{"formula": "FeCo2Ge4", "sg": "C2/m, #12", "case": "+1.6% biaxial strain in the (001) plane", "xc": "PBEsol+DMFT", "Sommerfeld coefficient γ [mJ/(mol K²)]": 24.514}
{"formula": "Ca2ZnNi2", "sg": "C2/m, #12", "xc": "PBEsol+DMFT", "Sommerfeld coefficient γ [mJ/(mol K²)]": 7.425}
{"formula": "Hf5Rh", "sg": "C2/m, #12", "case": "on the lattice of Ta5Rh", "xc": "PBEsol+DMFT", "Sommerfeld coefficient γ [mJ/(mol K²)]": 16.476}
{"formula": "MoB", "sg": "P21/m", "experimental value": "MoB (phase not stated): Sommerfeld coefficient 2.32 mJ/(mol K²)", "xc": "PBEsol+DMFT", "Sommerfeld coefficient γ [mJ/(mol K²)]": 2.306}
{"formula": "Zr4RuAlC2", "sg": "P-6m2", "xc": "PBEsol+DMFT", "Sommerfeld coefficient γ [mJ/(mol K²)]": 12.192}
{"formula": "Ta2VWN4", "sg": "P3m1, #156", "xc": "PBEsol+DMFT", "Sommerfeld coefficient γ [mJ/(mol K²)]": 5.264}
{"formula": "Ti2Au4Cd3", "sg": "P-3m1, #164", "xc": "PBEsol+DMFT", "Sommerfeld coefficient γ [mJ/(mol K²)]": 19.800}
{"formula": "HgCoS2", "sg": "P63/mmc, #194", "xc": "PBEsol+DMFT", "Sommerfeld coefficient γ [mJ/(mol K²)]": 7.208}